DFT results

compound; space group; system; method; remark; result
TaI₃Br; C2/m, no. 12; -; SevenNet-0+D3(BJ) (machine-learned potential); without LO-TO splitting; top zone-centre optical mode 210 cm-1
Lu5Cu3O12; I213; -; r2SCAN+U; -; "shear modulus of elasticity 58 GPa; tensile modulus 151 GPa"
AlPtNi; I4mm, no. 107; -; r2SCAN meta-GGA; -; "optical absorption per unit volume of a small spherical particle in water between 400 and 700 nm 23 μm²/μm³; optical absorption per unit volume of a small spherical particle in water between 700 and 1350 nm 5.6 μm²/μm³"
Au₈Ca₃Sb₃; C2/m, no. 12; -; r2SCAN meta-GGA; -; "nearest-neighbour Au–Sb distance 2.65 angstrom; distance between nearest gold atoms 2.73 angstrom; nearest-neighbour Ca–Au distance 3.15 angstrom"
Hf₃Ge₂(100) deposited on SrO(100); -; -; r2SCAN+rVV10; this method failed a lab check: work of separation; interfacial work of separation 2.03 J/m²
Rb₂SnCl₆ (rubidium hexachlorostannate); Fm3̄m, no. 225; hole transport; r2SCAN + spin-orbit coupling; -; "S (600 K, doping 1e+18 cm⁻³) 791 uV/K; S (600 K, doping 1e+19 cm⁻³) 592 uV/K; S (600 K, doping 1e+20 cm⁻³) 394 uV/K; S (600 K, doping 1e+21 cm⁻³) 198 uV/K"
β-gallium(III) oxide; C2/m, no. 12; Hᵢ-S(O) pair; HSE06 hybrid DFT; "S_O–H_i(+5) may not be converged; the host may rearrange around S_O–H_i(+5)"; net spin magnetic moment m_s at defect charge +5 0 μB
AgCe₂RbSe₄; Cmcm, no. 63; -; r2SCAN+rVV10; -; net spin moment 0.00 μB/atom
InAlB2P4; I-42m; -; LAK; -; electron effective mass m* 0.52 m_0
Al₂Ru₃W; Cmmm, no. 65; -; r2SCAN meta-GGA; -; volume 13.9 Å3/atom
MnSbO; P4/nmm; -; HSE06 hybrid DFT; -; calculated band gap E_g 0.00 eV
AuLa₃SiS₇; P6₃, no. 173; -; r2SCAN meta-GGA; -; "maximum longitudinal piezoelectric coefficient e_33* 0.36 C/m2; maximum d_33 over all directions 6.8 pC/N; highest shear-mode piezoelectric charge coefficient 10.3 pC/N; magnitude of the piezoelectric charge constant under hydrostatic pressure 2.3 pC/N; maximum longitudinal piezoelectric voltage coefficient g_33* 46.8 mV m/N; highest electromechanical coupling constant K² (thickness mode) 0.8 %"
LaAg2Al5; Immm; -; r2SCAN meta-GGA; -; "C44 31.1 GPa; C55 48.0 GPa; C66 52.9 GPa"
Cu₃Ni; Cmmm, no. 65; -; r2SCAN meta-GGA; -; "one-dimensional r.m.s. amplitude of vibration of nickel atoms at 0 K 0.041 angstrom; one-dimensional r.m.s. amplitude of vibration of copper atoms at 0 K 0.040 angstrom"
Sr(BH₄)₂ (strontium borohydride); Pbcn, no. 60; -; r2SCAN shifted to the HSE06 gap; -; "photon energy at which the direct absorption coefficient reaches 1 μm⁻¹ 7.46 eV; calculated onset–gap separation (E_onset − E_gap) 0.34 eV; photon energy at which the direct absorption coefficient reaches 10 μm⁻¹ 7.67 eV; 589 nm absorption coefficient due to k-conserving transitions 0.00 per μm; ideal solar cell efficiency η (thickness L = 0.5 μm, direct absorption) 0.0 %"
alpha-nitrogen; Pa3̄, no. 205; at 1.5 GPa; HSE06+D3; doubtful: the result may have an error that comes from the set-up or the analysis; lowest zone-center optical phonon frequency (negative if imaginary) -26.45 cm-1
wolframite-type ScTaO4; P2/c; Hf substituting for Ta, 1 in 4; r2SCAN meta-GGA; doubtful; substitutional energy 1.42 eV
LiSr₂CN₂Br₃; Fd3̄m, no. 227; -; r2SCAN meta-GGA; -; "nearest-neighbour C–N distance 1.22 angstrom; nearest-neighbour Sr–N distance 2.57 angstrom; nearest-neighbour Li–Br distance 2.79 angstrom"
ZrMo2Se8; P-3m1; -; r2SCAN+rVV10; doubtful: it includes the strain energy of another functional's geometry; ΔE_f -0.37 eV per atom
RuKH₂Cl₈; P1̄, no. 2; -; r2SCAN+rVV10; -; largest on-site spin moment (sphere-integrated) 1.74 μB
NaBrF2; P63/mmc; -1.5% uniaxial strain along [0001], other dimensions held; DD-r2SCANH; -; calculated band gap E_g 5.70 eV
Al₉Ti₂Y₃; Immm, no. 71; -; r2SCAN meta-GGA; -; "C44 59.0 GPa; C55 71.7 GPa; C66 83.5 GPa"
In₂ScSr; P4/mmm, no. 123; -; r2SCAN meta-GGA; -; "CIE L* 81; CIELAB a* (+ red, − green) -1; CIE b* 5; C*_ab 5"
ZnCu₂La; R3̄m, no. 166; -; r2SCAN meta-GGA; -; "La 5d orbital occupancy per atom 2.5; normalized first moment of the occupied La 5d projected density of states about E_F -2.10 eV; La 4f orbital occupancy per atom 0.2; normalized first moment of the occupied La 4f projected density of states about E_F -1.87 eV; Cu 3d orbital occupancy per atom 9.7; normalized first moment of the occupied Cu 3d projected density of states about E_F -3.31 eV"